{"compound": "Rb2PbF4", "space_group": "Pbam", "method": "r²SCAN", "number of electrons in occupied 4p states per Rb atom": 6.0, "barycentre of the filled part of the Rb 4p band referenced to the valence band edge E_v [eV]": -8.73, "number of electrons in occupied 6s states per Pb atom": 1.9, "barycentre of the filled part of the Pb 6s band referenced to the valence band edge E_v [eV]": -4.87, "number of electrons in occupied 6p states per Pb atom": 0.7, "barycentre of the filled part of the Pb 6p band referenced to the valence band edge E_v [eV]": -3.17}
{"compound": "KTlIn2Br4", "space_group": "#10", "method": "r2SCAN+rVV10", "number of electrons in occupied 3p states per K atom": 6.0, "barycentre of the filled part of the K 3p band referenced to the valence band edge E_v [eV]": -13.49, "number of electrons in occupied 6s states per Tl atom": 1.9, "barycentre of the filled part of the Tl 6s band referenced to the valence band edge E_v [eV]": -4.55, "number of electrons in occupied 6p states per Tl atom": 0.8, "number of electrons in occupied 5s states per In atom": 1.9}
{"compound": "HgV2Te4", "space_group": "#12", "method": "r2SCAN+rVV10", "number of electrons in occupied 5d states per Hg atom": 10, "barycentre of the filled part of the Hg 5d band referenced to the Fermi energy [eV]": -6.73, "number of electrons in occupied 3d states per V atom": 3.9, "barycentre of the filled part of the V 3d band referenced to the Fermi energy [eV]": -1.46, "number of electrons in occupied 5s states per Te atom": 1.9, "barycentre of the filled part of the Te 5s band referenced to the Fermi energy [eV]": -11.16}
{"compound": "Mn3N4", "space_group": "#62", "method": "r²SCAN", "number of electrons in occupied 3d states per Mn atom": 5.1, "barycentre of the filled part of the Mn 3d band referenced to the Fermi energy [eV]": -3.77, "number of electrons in occupied 2p states per N atom": 4.1, "barycentre of the filled part of the N 2p band referenced to the Fermi energy [eV]": -4.34}